First-principles data

r2SCAN + SOC run on BaAlPbH (P3m1, no. 156) finished: valence-band spin splitting = 0.00 meV, α (VB spin splitting) = 0.05 eV Å, conduction-electron spin splitting = 0.00 meV, coefficient α of the linear-in-k spin splitting in the conduction band = 0.10 eV Å